Calculated properties

O₉V₄Zn₂ (No. 2), double counting: fixed, kelvin: 600
functional: r²SCAN+DMFT at 600 K with a fixed double counting, paramagnetic
band gap of the paramagnetic state from DMFT: 0.0 eV
largest persistent on-site moment along one axis in the paramagnetic DMFT solution: 1.63 Bohr magnetons
largest single-axis instantaneous local moment from dynamical mean-field theory: 2.01 Bohr magnetons

RbScTe₂ (No. 194)
functional: r²SCAN+rVV10
m* of holes parallel to the (001) plane: 0.34 m0
hole eff. mass (c direction): 48 m0

Ge₄La₂Ni₃Pd (No. 115)
functional: r2SCAN
optical reflectivity R at 450 nm: 40 %
optical reflectivity R at 550 nm: 48 %
optical reflectivity R at 633 nm: 46 %
optical reflectivity R at 650 nm: 46 %

Al₃Hf₂Mn (No. 166)
functional: r2SCAN
formation energy from the elements: -0.5 eV atom⁻¹

CrCsP₂SSe₆ (No. 5)
functional: r²SCAN+rVV10 shifted to the HSE06 gap
n(589 nm, E ⊥ ab): 2.53
refractive index at 589 nm for light polarized along b: 2.76
refractive index n_a at 589 nm: 2.85

hexagonal CaAgAs (101̄0) on hexagonal MoS₂ (0001)
functional: r²SCAN+rVV10
work of separation: 0.67 J m-2
shortest nearest-neighbor distance across the interface: 2.87 Å
interfacial dipole shift: -1.36 eV

CsKAgSb (P21/m)
functional: BEEF-vdW
minimum optical phonon frequency ω_min at the Γ point (imaginary modes negative): 39.73 1/cm

Bi3TaO7 (C2221)
functional: G0W0@r²SCAN
calculated E_g^QP (G₀W₀): 3.55 eV